First-principles data

Calculations on SrTiF6 in R-3 with r²SCAN yield a total magnetic moment per atom of 0.00 μB per atom.